First-principles data

Crystal; Symmetry; Method; Result
hexagonal GaNi2Ba; P63/mmc; PET-OMat-S (machine-learned potential); "conventional cell volume 170.5 Å³; number of formula units Z 2; volume per atom 21.32 Å³"
orthorhombic TiAg2BaSe4; Ama2; DFT (r2SCAN); unit cell volume (32 atoms) 902.7 Å³
Mn2CoH7; Imm2; DFT (r2SCAN); conventional cell volume (Z = 2) 155.4 Å³
PdCo8; I4/mmm; DFT (r2SCAN); cell volume (18 atoms) 204.3 Å³
monoclinic Ni3PtGe2Si2; Pm; DFT (r2SCAN); conventional cell volume (8 atoms) 107.3 Å³
tetragonal AuNa2KO; P4/mmm; DFT (PBE); "unit-cell volume 114.9 Å³; number of atoms in the cell 5"
orthorhombic AlLiH4; Cmmm; r2SCANh; "unit cell volume 102.5 Å³; number of atoms in the cell 12"
trigonal Pb2SeTe; P3m1; DFT (PBE); "unit cell volume 163.8 Å³; number of formula units Z 1"